Compound  Symmetry  Method  Result
Ti3TaNb4  Immm  DFT-r2SCAN  interband ε2 (0.5 eV) 125; interband ε2 (0.75 eV) 60; interband ε2 (1 eV) 40; interband ε2 (1.25 eV) 29; interband ε2 (1.5 eV) 20; interband ε2 (2 eV) 15
CsCl-type YbRh  -  DFT-r2SCAN  interband ε2 (0.5 eV) 43; interband ε2 (0.75 eV) 33; interband ε2 (1 eV) 35; interband ε2 (1.25 eV) 26; interband ε2 (1.5 eV) 16; interband ε2 (2 eV) 11
tetragonal K₂Mg₅Pb₃ intermetallic  No. 139  DFT-r2SCAN  interband ε2 (0.5 eV) 8.0; interband ε2 (0.75 eV) 9.2; interband ε2 (1 eV) 8.6; interband ε2 (1.25 eV) 11; interband ε2 (1.5 eV) 19; interband ε2 (2 eV) 26
orthorhombic Nb₆CrRu₅ intermetallic  No. 65  DFT-r2SCAN  interband ε2 (0.5 eV) 111; interband ε2 (0.75 eV) 63; interband ε2 (1 eV) 43; interband ε2 (1.25 eV) 34; interband ε2 (1.5 eV) 31; interband ε2 (2 eV) 33
Ce2NiB10  Pbam  DFT-r2SCAN  interband ε2 (3 eV) 12; interband ε2 (5 eV) 7.2
orthorhombic Sr₃Cu₄ intermetallic  No. 63  DFT-r2SCAN  interband ε2 (0.5 eV) 74; interband ε2 (0.75 eV) 62; interband ε2 (1 eV) 40; interband ε2 (1.25 eV) 29; interband ε2 (1.5 eV) 19; interband ε2 (2 eV) 11
hexagonal ZnGa₃Al₃ intermetallic  No. 176  DFT-r2SCAN  interband ε2 (3 eV) 2.2; interband ε2 (5 eV) 0.72
Pa3B2C4  Immm  DFT-r2SCAN  interband ε2 (3 eV) 13; interband ε2 (5 eV) 8.0
tetragonal barium palladium indium silicide BaPd₂InSi  No. 129  DFT-r2SCAN  interband ε2 (3 eV) 6.7; interband ε2 (5 eV) 6.0
BaAg6Bi2  P4/mmm  r2SCAN+rVV10  interband ε2 (3 eV) 14; interband ε2 (5 eV) 5.0
Zr4PdPt  Cmmm  DFT-r2SCAN  interband ε2 (3 eV) 14; interband ε2 (5 eV) 13
trigonal ZrTeS  No. 156  r2SCAN+rVV10  interband ε2 (0.5 eV) 1.7; interband ε2 (0.75 eV) 9.3; interband ε2 (1 eV) 8.3; interband ε2 (1.25 eV) 9.3; interband ε2 (1.5 eV) 22; interband ε2 (2 eV) 11
tetragonal Rh₃PdPt₄ intermetallic  No. 139  DFT-r2SCAN  interband ε2 (0.5 eV) 194; interband ε2 (0.75 eV) 88; interband ε2 (1 eV) 59; interband ε2 (1.25 eV) 44; interband ε2 (1.5 eV) 36; interband ε2 (2 eV) 25
YAu2Si2  I4/mmm  DFT-r2SCAN  interband ε2 (0.5 eV) 5.7; interband ε2 (0.75 eV) 28; interband ε2 (1 eV) 29; interband ε2 (1.25 eV) 27; interband ε2 (1.5 eV) 21; interband ε2 (2 eV) 17
Mg2Rh3Te  P-3m1  DFT-r2SCAN  interband ε2 (3 eV) 12; interband ε2 (5 eV) 7.7
cubic Ba₂NiAgZn₆ intermetallic  No. 225  DFT-r2SCAN  interband ε2 (0.5 eV) 10; interband ε2 (0.75 eV) 27; interband ε2 (1 eV) 8.3; interband ε2 (1.25 eV) 8.8; interband ε2 (1.5 eV) 12; interband ε2 (2 eV) 28
orthorhombic Pd₂In intermetallic  No. 62  DFT-r2SCAN  interband ε2 (3 eV) 8.3; interband ε2 (5 eV) 6.0
BaCu6P2  P4/mmm  DFT-r2SCAN  interband ε2 (0.5 eV) 7.7; interband ε2 (0.75 eV) 10; interband ε2 (1 eV) 18; interband ε2 (1.25 eV) 15; interband ε2 (1.5 eV) 14; interband ε2 (2 eV) 14
orthorhombic Sr₂Zn₃Al intermetallic  No. 69  DFT-r2SCAN  interband ε2 (0.5 eV) 86; interband ε2 (0.75 eV) 33; interband ε2 (1 eV) 28; interband ε2 (1.25 eV) 23; interband ε2 (1.5 eV) 16; interband ε2 (2 eV) 4.3
orthorhombic barium nickel germanide BaNiGe  No. 62  DFT-r2SCAN  interband ε2 (0.5 eV) 51; interband ε2 (0.75 eV) 46; interband ε2 (1 eV) 28; interband ε2 (1.25 eV) 15; interband ε2 (1.5 eV) 12; interband ε2 (2 eV) 9.5
hexagonal ScPdZn intermetallic  No. 189  DFT-r2SCAN  interband ε2 (0.5 eV) 113; interband ε2 (0.75 eV) 61; interband ε2 (1 eV) 35; interband ε2 (1.25 eV) 24; interband ε2 (1.5 eV) 19; interband ε2 (2 eV) 17
ScZrNi2Al4  Amm2  DFT-r2SCAN  interband ε2 (3 eV) 12; interband ε2 (5 eV) 11
tetragonal yttrium indium fluoride YIn₂F₄  No. 139  DFT-r2SCAN  interband ε2 (3 eV) 0.31; interband ε2 (5 eV) 0.14
tetragonal strontium platinum silver germanide Sr₂Pt₄AgGe₃  No. 115  DFT-r2SCAN  interband ε2 (0.5 eV) 69; interband ε2 (0.75 eV) 39; interband ε2 (1 eV) 28; interband ε2 (1.25 eV) 18; interband ε2 (1.5 eV) 17; interband ε2 (2 eV) 10